Calculated properties

| formula | space group | theory | result | experiment |
|---|---|---|---|---|
| orthorhombic barium magnesium fluoride | Cmc21, No. 36 | PBE0 | bulk modulus B0 61 GPa | bulk modulus 60.65 GPa (orthorhombic, 293 K, adiabatic, Hill average of single-crystal constants, ultrasonic pulse) |
| tetragonal BiKNb2O6 | I-42m, No. 121 | DFT (r2SCAN) | atomic volume 13.0 A^3/atom | - |